Simulation summary

## trigonal InHfSbO6 [No. 163], calculated at 600 K
r2SCAN results
phononic part of the thermal conductivity: 4.6 W m⁻¹ K⁻¹
phonon thermal conductivity of the isotopically pure crystal: 4.6 W m⁻¹ K⁻¹
κph with boundary scattering for 100 nm grains: 3.3 W m⁻¹ K⁻¹
lattice thermal diffusivity: 1.5 mm²/s
isochoric volumetric heat capacity: 3.09 MJ/(m³ K)
anharmonic linewidth/frequency (heat-capacity-weighted, %): 2.8

## Sr2GdSbO6 [P21/c], at 600 K
r2SCAN results
lattice thermal conductivity along the a axis: 1.8 W m⁻¹ K⁻¹
κL along b: 1.8 W m⁻¹ K⁻¹
phonon thermal conductivity parallel to c: 1.7 W m⁻¹ K⁻¹

## orthorhombic ordered Sr0.5Ca0.5SnO3 [No. 31], calculated at 300 K
r2SCAN results
lattice thermal conductivity along the a axis: 4.7 W m⁻¹ K⁻¹
κL along b: 4.8 W m⁻¹ K⁻¹
phonon thermal conductivity parallel to c: 4.9 W m⁻¹ K⁻¹

## tetragonal GdVO4 (gadolinium orthovanadate) [No. 141], calculated at 600 K
r2SCAN results
lattice thermal conductivity along the a axis: 3.7 W m⁻¹ K⁻¹
κL along b: 3.7 W m⁻¹ K⁻¹
phonon thermal conductivity parallel to c: 4.7 W m⁻¹ K⁻¹